When Ba4CoCuSi6 [Fmm2, #42] is calculated with PBEsol+DMFT, the linear specific heat coefficient γ is 25.00 mJ/(mol K²).

When LuVCo4 [F-43m, #216] is calculated with PBEsol+DMFT, the linear specific heat coefficient γ is 33.678 mJ/(mol K²).